Calculated properties

DFT-PBEsol predicts that Mg3NiO4 (I4/mmm) has a volume of the conventional unit cell (16 atoms) of 146.6 Å³. HSEsol gives α-BiB3O6 (C2) a volume of the conventional unit cell of 226.2 Å³, a number of formula units Z of 2 and a volume per atom of 11.31 Å³. WC gives Pb3SeTe2 (I4/mmm, No. 139) a volume of the conventional unit cell of 388.7 Å³ and a number of formula units Z of 2. DFT-r2SCAN gives LaAu3Sc4O12 (Im-3, No. 204) a volume of the conventional unit cell of 482.8 Å³, a number of formula units Z of 2 and a volume per atom of 12.07 Å³. DFT-r2SCAN gives chalcopyrite AgAlS2 (I-42d) a volume of the conventional unit cell of 338.6 Å³ and a number of formula units Z of 4. DFT-HSE06 predicts that CaLaMn4Ge4 (P4/mmm, No. 123) (remark: doubtful) has a volume of the conventional unit cell of 204.7 Å³ and a number of atoms in the cell of 10. PET-OMat-S+D3(BJ) (machine-learned potential) predicts that Mg2Cd3S3Te2 (R3m) has a volume of the conventional unit cell (hexagonal axes) of 832.8 Å³, a number of atoms in the cell of 30 and a volume per atom of 27.76 Å³. DFT-r2SCAN predicts that ScAlCS (P63mc, No. 186) has a volume of the conventional unit cell (8 atoms) of 119.4 Å³ and a volume per atom of 14.92 Å³. r2SCAN+rVV10 predicts that Zn2Sn2Sb3As (C2, No. 5) has a volume of the conventional unit cell of 471.0 Å³ and a number of atoms in the cell of 16. DFT-r2SCAN predicts that In2SnPb (I-4m2, No. 119) has a volume of the conventional unit cell (Z = 2) of 224.4 Å³ and a volume per atom of 28.05 Å³. DFT-r2SCAN predicts that Rb2LuGaBr6 (R-3) has a volume of the conventional unit cell (hexagonal axes, 30 atoms) of 1087 Å³ and a volume per atom of 36.23 Å³. DFT-r2SCAN gives KNa2BO3 (Pmmn, No. 59) a volume of the conventional unit cell (14 atoms) of 217.4 Å³. r2SCAN-L gives Ti4AlN2S (P-6m2, No. 187) a volume of the conventional unit cell of 101.2 Å³ and a number of atoms in the cell of 8. DFT-r2SCAN gives Zr5CoIn3 (P63/mcm, No. 193) a volume of the conventional unit cell (18 atoms) of 384.8 Å³ and a volume per atom of 21.38 Å³. DFT (LDA) predicts that CuIn3Sb2S2 (P-4m2) has a volume of the conventional unit cell (Z = 1) of 213.0 Å³ and a volume per atom of 26.62 Å³. DFT-r2SCAN gives Pb4SnS2Te3 (R-3m, No. 166) a volume of the conventional unit cell (hexagonal axes) of 926.8 Å³ and a number of atoms in the cell of 30.